First-principles data

At the r2SCAN+U level, Ag3PuCl2F6 [C2/m, no. 12] shows an E_f of -2.07 eV/atom.

According to WC, β-BeO has an average electron effective mass of 0.57 m0.